Q: What does G0W0 with spin-orbit coupling give for the magnesium zirconium nitride MgZrN2 (space group I4_1/amd, No. 141)?
A: The calculated band gap Eg is 1.64 eV.